DFT results

chalcopyrite-type CuPN2, copper self-interstitial (Cu_{i}) by HSE06 (remark: further charges may be stable) => ε(-/+) − E_v 3.16 eV, E_c − ε(-/+) 0.13 eV
antiferroelectric PbZrO3, fluorine on the oxygen site (FO), 4g site at (0.2, 0.9, 0) by HSE06 (remark: further charges may be stable) => ε(-/+) − E_v 3.63 eV, E_c − ε(-/+) 0.26 eV
AgGa2AsSe2 (space group #119), missing selenium atom (VSe) by r²SCAN+rVV10 with HSE06 band edges => ε(-/0) − E_v 0.64 eV, E_c − ε(-/0) 0.28 eV
AlAsO4 (space group #152), molybdenum on the arsenic site (MoAs) by HSE06 => ε(0/+) − E_v 4.17 eV, E_c − ε(0/+) 2.12 eV
LaY3O6 (space group #5), missing yttrium atom (VY), 4c (0.25, 0.03, 0.53) by r²SCAN with HSE06 band edges => ε(2+/3+) − E_v 0.71 eV, E_c − ε(2+/3+) 4.48 eV, ε(3-/2-) − E_v 1.70 eV, E_c − ε(3-/2-) 3.49 eV
La3SbO3 (space group C2/m), Sb on O's site, site 4i at 0.06 0 0.2 by r²SCAN with HSE06 band edges (remark: further charges may be stable) => ε(-/0) − E_v 0.01 eV, E_c − ε(-/0) 1.29 eV
Be2SnSiAs4 (space group #82), aluminum on the beryllium site (AlBe), 2c (0, 0.5, 0.25) by HSE06 (remark: further charges may be stable) => ε(0/+) − E_v 1.29 eV, E_c − ε(0/+) 0.03 eV
V2Te2O9 (space group #14), vanadium self-interstitial by r²SCAN with HSE06 band edges (remark: further charges may be stable) => ε(4+/5+) − E_v 1.49 eV, E_c − ε(4+/5+) 1.74 eV, ε(2+/4+) − E_v 1.86 eV, E_c − ε(2+/4+) 1.37 eV, ε(+/2+) − E_v 2.24 eV, E_c − ε(+/2+) 0.99 eV
B4 ZnO, arsenic on the oxygen site (AsO) by DD-RSH-CAM (remark: further charges may be stable) => ε(+/3+) − E_v 2.19 eV, E_c − ε(+/3+) 1.73 eV, ε(0/+) − E_v 2.30 eV, E_c − ε(0/+) 1.63 eV, ε(-/0) − E_v 2.91 eV, E_c − ε(-/0) 1.01 eV; vs measured: ZnO (P63mc): defect level above the valence band = 0.115 eV (for As, As-related acceptor, shallower of two, photoluminescence), defect level above the valence band = 164 meV (for As, As-related acceptor, deeper of two, photoluminescence)
YSi3N5 (space group P212121), interstitial Si by DD-RSH-CAM => ε(2+/4+) − E_v 2.41 eV, E_c − ε(2+/4+) 3.48 eV, ε(+/2+) − E_v 2.86 eV, E_c − ε(+/2+) 3.04 eV, ε(0/+) − E_v 3.63 eV, E_c − ε(0/+) 2.27 eV
YGaS3 (space group #40), sulfur on the gallium site (SGa) by r²SCAN+rVV10 with HSE06 band edges (remark: further charges may be stable) => ε(2-/-) − E_v 2.30 eV, E_c − ε(2-/-) 0.55 eV
beta-Ca3N2, lanthanum on the calcium site (LaCa) by HSE06 (remark: further charges may be stable) => ε(0/+) − E_v 1.70 eV, E_c − ε(0/+) 0.02 eV